- Ta$_{2}$NbC$_{3}$ (Immm, #71): MACE-MPA-0 (machine-learned potential) unit cell volume (Z = 2) 135.3 Å³
- Nb3Mo3PtAl (Pmm2): PET-OMat-S (machine-learned potential) unit cell volume (8 atoms) 132.5 Å³
- B2 NiAl (Pm$\bar{3}$m, #221): PBEsol unit cell volume 23.44 Å³, number of formula units Z 1, volume per atom 11.72 Å³
- Au$_{4}$In$_{7}$Cu (P$\bar{4}$3m, #215): HSE06 unit cell volume (Z = 1) 274.2 Å³, volume per atom 22.85 Å³
- ScGaHfSe$_{4}$ (P2$_{1}$/m, #11): r2SCAN+rVV10 unit cell volume 340.9 Å³, number of atoms in the cell 14
- rock-salt LiCl (Fm-3m): PBEsol unit cell volume 130.5 Å³, number of formula units Z 4
- Li$_{4}$YSbO$_{6}$ (C2, #5): r2SCAN unit cell volume 256.8 Å³, number of formula units Z 2
- BaSrF2 (C2/m): r2SCAN+SOC unit cell volume 227.1 Å³, number of atoms in the cell 8
- AgTlTe (Pnma, #62): r2SCAN+SOC unit cell volume 340.4 Å³, number of formula units Z 4
- NaAlPb (P4/nmm, #129): PBEsol unit cell volume 156.3 Å³, number of atoms in the cell 6
- Ta$_{4}$Nb$_{3}$Au$_{2}$ (C2/m, #12): r2SCAN unit cell volume 320.6 Å³, number of formula units Z 2
- InAl7N2P6 (Pmm2): PBEsol unit cell volume (16 atoms) 287.5 Å³
- Sc$_{3}$SiN (Cmcm, #63): r2SCAN unit cell volume 328.8 Å³, number of formula units Z 4
- CdCN2 (R-3m): r2SCAN+rVV10 unit cell volume (hexagonal axes) 156.4 Å³, number of atoms in the cell 12, volume per atom 13.03 Å³
- CaLu3CO3 (Pm-3m): r2SCAN unit cell volume (Z = 1) 108.0 Å³
- CdCl2-type NiCl$_{2}$: BLYP (remark: it relaxed far from the starting structure) unit cell volume (hexagonal axes) 340.2 Å³, number of atoms in the cell 9, volume per atom 37.80 Å³